When hexagonal Ti3WC4 in P63/mmc, no. 194 (spin-orbit: if heavy) is calculated with the Boltzmann equation for a metal (on r²SCAN's electron-phonon coupling, with PBEsol's spin-orbit correction), the phonon-limited electrical resistivity at room temperature is 38.68 uOhm cm, the lowest principal value of ρe-ph at room temperature from r2SCAN with any correction for spin-orbit interaction is 28.78 uOhm cm, the maximum-to-minimum directional resistivity ratio from r2SCAN with any spin-orbit coupling correction is 4.30, the electron MFP at room temperature (r²SCAN, incl. SOC correction if any) is 24.9 nm, the electron transport relaxation time τtr at room temperature (Drude model, r2SCAN, incl. any SOC correction) is 43.0 fs and the ρ(300 K) for 8 nm × 8 nm wire (r2SCAN, SOC-corrected where applicable) is 80.7 uOhm cm.